{"formula": "SrCa2V2O8", "sg": "C2/m", "xc": "HSE06+BSE", "binding energy of the lowest direct exciton [eV]": 1.823, "energy of the lowest bright exciton [eV]": 3.973, "refractive index at 589 nm with excitons": 2.025}